Simulation summary

MgNi2Sb (Fm-3m) by r2SCAN+rVV10 => net magnetic moment per f.u. 0.00 Bohr magnetons
PdCl2 (C2/c) by r2SCAN+rVV10 => net moment 0.00 μB/formula unit